Simulation summary

FeCo3 in P-1 was studied in DFT-r2SCAN, where its calculated bandgap energy equals 0.0 eV.
Ca2Rh2Ge in Fdd2 was studied in DFT-r2SCAN, where its calculated bandgap energy equals 0.0 eV.
Al2WO6 in P-31m was studied in G0W0 with spin-orbit coupling, where its calculated bandgap energy equals 4.1 eV.
Within DFT (LDA), ZrFeSb in P63mc is found to have a calculated bandgap energy of 0.0 eV.
Within PBE0+SOC, GaInAsSb in P3m1 (remark: doubtful: the k-mesh, or the interpolation on it, may be too coarse) is found to have a calculated bandgap energy of 0.7 eV.
Ga2Al3S8 in C2/m was studied in DFT-HSE06, where its calculated bandgap energy equals 0.0 eV.
Ta2MnPd9 in I4/mmm (ε_[100] = +2.4%, uniaxial) was studied in DFT-HSE06 (remark: not the ground state), where its calculated bandgap energy equals 0.0 eV.
Experiment gives BaSnS2 (monoclinic, P21/c) a band gap of 2.4 eV. Within DFT-HSE06, BaSnS2 in Pmc21 is found to have a calculated bandgap energy of 1.2 eV.
TaVS in P21/c was studied in DFT-HSE06, where its calculated bandgap energy equals 0.0 eV.
Cs3Pu(PO4)2 in C2/m was studied in DFT-HSE06, where its calculated bandgap energy equals 3.8 eV.
Ni7Ge8 in P2/m was studied in DFT-r2SCAN, where its calculated bandgap energy equals 0.0 eV.
TiNbMnFe in P4mm was studied in DFT-r2SCAN, where its calculated bandgap energy equals 0.0 eV.
Na3NdBr6 in R-3 was studied in DFT-HSE06 (remark: 4f levels left out), where its calculated bandgap energy equals 5.4 eV.
Cu6VWSe8 in F-43m was studied in DFT-HSE06, where its calculated bandgap energy equals 1.3 eV.
Within DFT-HSE06, Na3Sc2(PO4)3 in Cc is found to have a calculated bandgap energy of 6.8 eV.
hafnium germanate in C222_1 was studied in DFT-HSE06, where its calculated bandgap energy equals 6.2 eV.
Within DFT-HSE06, a (100)-oriented surface of BaIr2Sn2 in P4/nmm (4.5 Å slab) is found to have a calculated bandgap energy of 0.0 eV.
KCu2Cl4 in Fddd was studied in r²SCAN+rVV10, where its calculated bandgap energy equals 0.0 eV.
Within DFT-HSE06, ZnCo(HPO3)2·5H2O in P-1 is found to have a calculated bandgap energy of 5.0 eV.
Within DFT-r2SCAN, VWB4 in Pmma is found to have a calculated bandgap energy of 0.0 eV.
Within DFT-HSE06, SrLaGaTiO6 in R3 is found to have a calculated bandgap energy of 5.0 eV.
Within DFT-HSE06, LiNbIrAl in P4_222 is found to have a calculated bandgap energy of 0.0 eV.
InSiS3 in P-31m was studied in DFT-HSE06, where its calculated bandgap energy equals 2.0 eV.
Within DFT-HSE06, SrMgPtGe2 in I-4m2 (+2.25% biaxial strain in the (001) plane) is found to have a calculated bandgap energy of 0.0 eV.